First-principles data

Ac2CoO6Zn (space group Fm-3m) by r²SCAN+U → volume of the conventional unit cell (Z = 4) 482.8 Å³
B8BiHf4PbTa2 (space group Imm2) by r²SCAN → volume of the conventional unit cell 446.4 Å³, number of atoms in the cell 32
Pb4SSe4Zn (space group Imm2) by PBEsol → volume of the conventional unit cell (20 atoms) 516.0 Å³, volume per atom 25.80 Å³
CeP2 (space group P21/c) by PBEsol → volume of the conventional unit cell (12 atoms) 234.7 Å³
B6Ni3Ti2W4 (space group Immm) by r²SCAN → volume of the conventional unit cell (30 atoms) 306.6 Å³
CrH2 (space group I4/mmm) by PBE → volume of the conventional unit cell (Z = 2) 35.51 Å³
HfMn4Mo (space group F-43m) by r²SCAN → volume of the conventional unit cell 356.9 Å³, number of formula units Z 4
CaF2-type Al2Pt by WC → volume of the conventional unit cell 208.9 Å³, number of atoms in the cell 12, volume per atom 17.41 Å³
Cs2F6Ni (space group Fm-3m) by r²SCAN → volume of the conventional unit cell (Z = 4) 704.5 Å³
HgTe2Zn (space group P63mc) by Stillinger-Weber (force field) → volume of the conventional unit cell 247.1 Å³, number of atoms in the cell 8
RbAgHgTe2 (space group Pnma) by r²SCAN+rVV10 → volume of the conventional unit cell (Z = 4) 627.2 Å³
CFe2LaZn2 (space group P4/mmm) by r²SCAN+rVV10 → volume of the conventional unit cell (6 atoms) 90.17 Å³